crystal	space group	case	method	remark	result
Li4CoFeS4 (lithium cobalt iron sulfide)	Pm	-	r²SCAN	-	shear modulus G 16 GPa; elastic modulus (E) 41 GPa
Ba4AuGa intermetallic	P4/mmm	-	r²SCAN+SOC	-	formation energy per atom -0.43 eV per atom
SrPd4As2 (strontium palladium arsenide)	Cmmm	-	r²SCAN	-	second-order elastic constant C44 43.9 GPa; second-order elastic constant C55 8.2 GPa; second-order elastic constant C66 49.1 GPa
CaLaAlO4 (calcium lanthanum aluminum oxide)	I4mm	-	r²SCAN	-	highest polar longitudinal optical phonon frequency 778 1/cm
MoCo3B2	P6/mmm	-	TASK	-	DOS near EF (about ±0.2 eV) 0.694 states/eV per atom
Ag3VSe3S	R3m	-	r²SCAN+rVV10	-	1D u_rms(Ag) at 0 K 0.055 Å; 1D u_rms(V) at 0 K 0.044 Å; 1D u_rms(Se) at 0 K 0.049 Å; 1D u_rms(S) at 0 K 0.055 Å
Cu2Al2TeS3	C2	-	r²SCAN	-	E(VB) − E(VB−1) 0.08 eV
VMn5Al4 intermetallic	P4/mmm	-	r²SCAN	-	bulk modulus B 91 GPa
RhPt8Pd2 intermetallic	C2/m	(100) surface plane, t_film = 20.3 Å	LDA	-	DOS near EF (about ±0.2 eV) 1.834 states/eV per atom
monoclinic caesium hydrogen sulphate	-	hole carriers	HSE06 + SOC	The holes are so heavy that they may hop rather than move in bands, which the calculation assumes	maximum S²σ/τ at 300 K 3.2 ×10¹⁰ W/(m K² s); maximum S²σ/τ at 600 K 3.1 ×10¹⁰ W/(m K² s); maximum S²σ/τ at 900 K 2.6 ×10¹⁰ W/(m K² s)
Cs2TlUCl6 (cesium thallium uranium chloride)	Pmmn	-	r²SCAN+U	-	Js 0.088 T
Ag2AsGaO4	P-3m1	-	PBEsol	-	lowest optical-branch frequency at the BZ center (negative for an imaginary mode) -94.37 1/cm
Ti4VIr3 intermetallic	Pmmm	-	r²SCAN	-	real relative permittivity (n² − k²) at 633 nm 2.6; imaginary part of the relative permittivity at 633 nm 33
NbAl5 intermetallic	C2/m	-	r²SCAN	-	theoretical band gap 0.00 eV
BaAl2SiSe6	P1	+2.4% isotropic strain within the (010) plane	r²SCAN	-	mean atomic volume 27.8 Å³ per atom
HfZr3S8 (hafnium zirconium sulfide)	R-3m	temperature: 300 K	r²SCAN+rVV10	-	κL along a 10 W/(m·K); κph ∥ b 10 W/(m·K); c-axis phonon thermal conductivity kph 1.7 W/(m·K)